ErY2CuO6 in P1, neutral O vacancy, O-rich; r2SCAN meta-GGA; formation enthalpy: 2.2 eV
Hg3Zn2Te5 in I-4m2; DFT (PBEsol) (remark: doubtful: two programs disagree under PBEsol); lowest zone-center optical phonon frequency (negative if imaginary): 19.84 cm^-1
Mg14HfZn in Amm2; r2SCAN meta-GGA; hafnium 5d density of states at the Fermi energy per eV per hafnium atom: 1.68; zinc 3d density of states at the Fermi energy per eV per zinc atom: 0.008
baddeleyite-structured HfO2(001) covered by Hf(0001); r2SCAN+rVV10 with HSE06 band edges; Schottky barrier Φn: 1.15 eV [observed: Hf on HfO2: Schottky barrier for electrons = 2.15 eV (passive or anodic film on its parent metal, in electrolyte, internal photoemission)]